Calculated properties

Compound, Symmetry, Theory, Sn-site bond length averaged over the 3 nearest neighbours [Å]
ordered Ba0.5Sr0.5Sn2As2, P2/m, r²SCAN+rVV10, 2.800